Simulation summary

We ran r²SCAN on Ca4SnO5 (P2/m) and found that its ΔE_f is -2.81 eV atom⁻¹.
When a hafnium-on-indium substitution in AgInTe2 (I-42d, #122) (1 of 8 replaced) is calculated with vdW-DF2 (remark: doubtful: the moment doesn't fit the electron count, so bands are partly filled on this k-mesh), the total magnetic moment per cell is 0.780 μB and the largest local magnetic moment (spin contribution) is 0.258 μB.
When BaMnSrTe3 (Pnma, #62) is calculated with r2SCAN+rVV10, the ΔE_f is -1.56 eV atom⁻¹.
When Al2Ga2N5Y (R3m, #160) (lattice parameters set to ScAl2Ga2N5 values) is calculated with r²SCAN, the lowest zone-center optical phonon frequency (negative if imaginary) is -30.93 cm^-1, the average high-frequency dielectric constant is 5.514, the long-wavelength index of refraction (isotropic average) is 2.348 and the n_e − n_o is -0.146.
We ran HSE06 + SOC on CB electrons in I6K2O18Pt (R-3, #148) (remark: The electrons are so heavy that they may hop rather than move in bands, which the calculation assumes) and found that its thermopower at 300 K for a doping level of 1e+18 cm⁻³ is -730 uV/K, its thermopower at 300 K for a doping level of 1e+19 cm⁻³ is -532 uV/K, its thermopower at 300 K for a doping level of 1e+20 cm⁻³ is -336 uV/K and its thermopower at 300 K for a doping level of 1e+21 cm⁻³ is -152 uV/K.
We ran r²SCAN on S3V2 (P21/m, #11) and found that its hole effective mass along [010] is 1.2 m_e, its hole effective mass at 25° from the a* axis is 1.6 m_e and its effective mass of holes at 25° to the c-axis is 4.9 m_e.
We ran r²SCAN on B2K3NaO6 (P-3m1, #164) and found that its electron effective mass in the ab plane is 6.3 m_e.
When Cl12CoLa7 (R-3, #148) is calculated with r2SCAN+rVV10, the electron effective mass is 12.00 m_e.